Simulation summary

Calculations on the scandium platinum germanide Sc2PtGe in Fm-3m, cubic with DFT-r2SCAN yield a net magnetic moment of 0.00 μB/formula unit.

With DFT-r2SCAN, we obtain for the Cu-Cd-Ga compound Cu3Cd2Ga in P63/mmc, hexagonal a total magnetic moment of 0.00 μB/formula unit.

Calculations on the sodium yttrium protactinium selenide Na3Y2PaSe6 in C2/m, monoclinic with r2SCAN+rVV10 yield a magnetic moment per formula unit of 0.00 μB.

Calculations on the Ti-Nb-V compound TiNbV in P4/nmm, tetragonal with DFT-r2SCAN yield a net magnetic moment of 0.00 μB/formula unit.

Calculations on the sodium strontium niobium oxide NaSr3NbO6 in R-3c, rhombohedral with r2SCAN+rVV10 yield a total magnetic moment of 0.00 μB/formula unit.

With DFT-r2SCAN, we obtain for silver aluminium sulfide (AgAlS2) in P3m1, trigonal a net magnetic moment of 0.00 μB per formula unit.

Calculations on Mn2IrCo2PdAl2 in Pmmm, orthorhombic with DFT-PBEsol (remark: another spin order may be lower) yield a net moment of 8.94 μB per formula unit.

Calculations on orthorhombic CuGeO3 in Pmma with PBEsol+D3(BJ) (remark: other calculations of this phase find no net moment) yield a magnetic moment of 0.94 μB per formula unit.